Simulation summary

Compound	Symmetry	Theory	Vibrational free energy F_vib at T = 50 K [meV/atom]	Vibrational free energy F_vib at T = 100 K [meV/atom]	Vibrational free energy F_vib at T = 200 K [meV/atom]	Vibrational free energy F_vib at T = 298 K [meV/atom]	Vibrational free energy F_vib at T = 600 K [meV/atom]	Vibrational free energy F_vib at T = 1000 K [meV/atom]
Ba-Bi compound Ba2Bi3	Immm	r2SCAN+rVV10	9	-3	-43	-95	-300	-631
MnZrS3 (manganese zirconium sulfide)	P2_1/m	r²SCAN	39	37	23	-1	-116	-327
HgCd3Te4 (mercury cadmium telluride)	P-43m	r2SCAN+rVV10	15	6	-28	-73	-258	-562
BaCaFeF7 (barium calcium iron fluoride)	P2/c	r2SCAN+U	46	44	30	7	-104	-309
Ca5Sb2Te2	Cmce	r2SCAN+rVV10	23	17	-7	-43	-197	-461
CuMn2(PO4)3	P-1	r2SCAN+U	91	90	82	69	-4	-152
Y3Sc2Ga3O12	Ia-3d	r²SCAN	67	66	58	43	-39	-204
V6C5 (vanadium carbide)	P3_112	r²SCAN	85	84	80	69	5	-133
Cs3NiF7	P4/mbm	r2SCAN+U	42	37	16	-15	-148	-382
terbium oxyhydroxide (TbO(OH))	P2_1/m	r²SCAN	117	116	107	91	9	-151
clinopyroxene NaCrGe2O6	-	r2SCAN+U	74	73	65	50	-30	-191
AgRh(PO4)2	P-1	r²SCAN	86	85	77	62	-14	-167